At the r2SCAN+rVV10 level, orthorhombic Bi3Sn3La2 in Pmmm shows a Fermi-level density of states g(EF) in the presence of SOC of 0.78 per eV per atom.